{"compound": "GeO₂ glass", "system": "point defect Cu_Ge", "method": "DFT-HSE06", "remark": "this method missed its lab check; a learned potential made the glass", "σ[ε_vert(0→-1) − E_VBM] over sites [eV]": 1.00, "σ[ε_vert(-1→0) − E_VBM] over sites [eV]": 0.14, "σ[ε_vert(-1→-2) − E_VBM] over sites [eV]": 0.20, "σ[ε_vert(-2→-1) − E_VBM] over sites [eV]": 0.38}